Task: estimate the r2SCAN shifted to the HSE06 gap result for Cu2ZnF8 (space group P4/mcc).
Answer: refractive index n (λ → ∞) 1.76, clamped-ion dielectric permittivity ε(∞) 3.11, refractive index n (λ = 589 nm) 1.83, long-wavelength Δn 0.166, birefringence (λ = 589 nm) 0.189 and Vd 16